Calculated properties

- Cu1 Nb1 Sb3 Ta1 (I212121): r²SCAN volume of the conventional unit cell 474.6 Å³, number of formula units Z 4, volume per atom 19.77 Å³
- Cu2 Hg1 S2 Se2 Sn1 (P1): PBEsol volume of the conventional unit cell (Z = 2) 359.3 Å³
- Os3Ga (P63/mmc): PBE volume of the conventional unit cell (Z = 2) 115.6 Å³, volume per atom 14.45 Å³
- Pd1 Zn2 Zr3 (P4mm): vdW-DF2 volume of the conventional unit cell (Z = 1) 121.0 Å³